Computed values

r²SCAN+rVV10 gives monolayer MoTe2 on Ir(110) an unrelaxed W_sep of 1.761 J/m², an interfacial separation d_int of 2.37 Å and a WF of the contact of 4.967 eV.
r²SCAN+rVV10 predicts that the RuAl(110)/monolayer SnO junction (remark: the sheet didn't stay whole) has an unrelaxed W_sep of 2.126 J/m², an interfacial separation d_int of 2.40 Å, a WF of the contact of 4.848 eV and a vacuum-level shift ΔE_vac upon sheet adsorption of -0.670 eV.
r²SCAN+rVV10 predicts that the As(0001)/monolayer phosphorene junction has an unrelaxed W_sep of 0.317 J/m², an interfacial separation d_int of 3.32 Å, a WF of the contact of 4.40 eV and a vacuum-level shift ΔE_vac upon sheet adsorption of 0.150 eV.
r²SCAN+rVV10 gives monolayer SnS on NbS2 an unrelaxed W_sep of 0.483 J/m², an interfacial separation d_int of 2.848 Å, a WF of the contact of 6.278 eV and a vacuum-level shift ΔE_vac upon sheet adsorption of -1.292 eV.
r²SCAN+rVV10 gives the In(101)/monolayer TiS3 junction an unrelaxed W_sep of 0.507 J/m², an interfacial separation d_int of 3.118 Å, a WF of the contact of 3.924 eV and a vacuum-level shift ΔE_vac upon sheet adsorption of 1.008 eV.
r²SCAN+rVV10 gives the Bi(01-12)/monolayer Bi2Se3 junction an unrelaxed W_sep of 0.351 J/m², an interfacial separation d_int of 3.27 Å, a WF of the contact of 4.13 eV and a vacuum-level shift ΔE_vac upon sheet adsorption of 0.539 eV.
r²SCAN+rVV10 predicts that monolayer MoTe2 on Cu(100) has an unrelaxed W_sep of 1.00 J/m², an interfacial separation d_int of 2.51 Å and a WF of the contact of 4.66 eV.
r²SCAN+rVV10 predicts that the VSe2/monolayer MoSSe (S side down) junction has an unrelaxed W_sep of 0.317 J/m², an interfacial separation d_int of 3.289 Å, a WF of the contact of 5.225 eV and a vacuum-level shift ΔE_vac upon sheet adsorption of -0.762 eV.
r²SCAN+rVV10 predicts that monolayer α-In2Se3 (octahedral In down) on NbC(100) (remark: the sheet didn't stay whole) has an unrelaxed W_sep of 0.968 J/m², an interfacial separation d_int of 2.856 Å, a WF of the contact of 3.682 eV and a vacuum-level shift ΔE_vac upon sheet adsorption of 0.153 eV.
r²SCAN+rVV10 gives the Os(10-10)/monolayer α-In2Se3 (octahedral In down) junction (remark: the sheet didn't stay whole) an unrelaxed W_sep of 3.90 J/m², an interfacial separation d_int of 1.93 Å, a WF of the contact of 5.20 eV and a vacuum-level shift ΔE_vac upon sheet adsorption of -0.850 eV.
r²SCAN+rVV10 gives monolayer WSi2N4 on Bi(01-12) an unrelaxed W_sep of 0.294 J/m², an interfacial separation d_int of 3.70 Å, a WF of the contact of 4.19 eV and a vacuum-level shift ΔE_vac upon sheet adsorption of -0.304 eV.
r²SCAN+rVV10 predicts that the W(100)/monolayer MoS2 junction (remark: the sheet didn't stay whole) has an unrelaxed W_sep of 2.67 J/m², an interfacial separation d_int of 1.96 Å, a WF of the contact of 4.20 eV and a vacuum-level shift ΔE_vac upon sheet adsorption of 0.645 eV.
r²SCAN+rVV10 gives the Al(100)/monolayer arsenene junction an unrelaxed W_sep of 0.444 J/m², an interfacial separation d_int of 2.624 Å, a WF of the contact of 4.467 eV and a vacuum-level shift ΔE_vac upon sheet adsorption of -0.026 eV.
r²SCAN+rVV10 predicts that the ZrN(100)/monolayer MoSe2 junction has an unrelaxed W_sep of 1.04 J/m², an interfacial separation d_int of 2.99 Å, a WF of the contact of 2.21 eV and a vacuum-level shift ΔE_vac upon sheet adsorption of 1.90 eV.
r²SCAN+rVV10 predicts that monolayer GeSe on Pt(110) (remark: the sheet didn't stay whole) has an unrelaxed W_sep of 3.294 J/m², a WF of the contact of 5.410 eV and a vacuum-level shift ΔE_vac upon sheet adsorption of -1.119 eV.
r²SCAN+rVV10 predicts that the RuO2(110)/monolayer SnS2 junction has an unrelaxed W_sep of 0.335 J/m², an interfacial separation d_int of 2.40 Å, a WF of the contact of 5.51 eV and a vacuum-level shift ΔE_vac upon sheet adsorption of 0.0691 eV.
r²SCAN+rVV10 gives the MoSi2(110)/monolayer HfS2 junction an unrelaxed W_sep of 0.767 J/m², an interfacial separation d_int of 2.79 Å, a WF of the contact of 4.17 eV and a vacuum-level shift ΔE_vac upon sheet adsorption of 0.882 eV.
r²SCAN+rVV10 predicts that the Co(10-10)/monolayer ZrNCl junction has an unrelaxed W_sep of 0.439 J/m², an interfacial separation d_int of 2.692 Å, a WF of the contact of 4.842 eV and a vacuum-level shift ΔE_vac upon sheet adsorption of -0.142 eV.
r²SCAN+rVV10 gives the Cu(111)/monolayer arsenene junction an unrelaxed W_sep of 1.23 J/m², an interfacial separation d_int of 2.28 Å, a WF of the contact of 4.96 eV and a vacuum-level shift ΔE_vac upon sheet adsorption of -0.605 eV.
r²SCAN+rVV10 gives the NiTe2/monolayer MoS2 junction an unrelaxed W_sep of 0.301 J/m², an interfacial separation d_int of 3.458 Å, a WF of the contact of 4.660 eV and a vacuum-level shift ΔE_vac upon sheet adsorption of 0.116 eV.
r²SCAN+rVV10 predicts that monolayer GeSe on HfN(100) (remark: the sheet didn't stay whole) has an unrelaxed W_sep of 1.560 J/m², an interfacial separation d_int of 2.854 Å, a WF of the contact of 2.306 eV and a vacuum-level shift ΔE_vac upon sheet adsorption of 1.481 eV.
r²SCAN+rVV10 gives monolayer MoSSe (S side down) on Al(111) an unrelaxed W_sep of 0.480 J/m², an interfacial separation d_int of 2.97 Å, a WF of the contact of 4.17 eV and a vacuum-level shift ΔE_vac upon sheet adsorption of -0.164 eV.
r²SCAN+rVV10 predicts that the ZrN(100)/monolayer PtS2 junction (remark: the sheet didn't stay whole) has an unrelaxed W_sep of 2.023 J/m², an interfacial separation d_int of 2.657 Å, a WF of the contact of 2.240 eV and a vacuum-level shift ΔE_vac upon sheet adsorption of 2.909 eV.
r²SCAN+rVV10 gives the VS2/monolayer SnO junction an unrelaxed W_sep of 0.272 J/m², an interfacial separation d_int of 3.35 Å, a WF of the contact of 5.67 eV and a vacuum-level shift ΔE_vac upon sheet adsorption of -0.574 eV.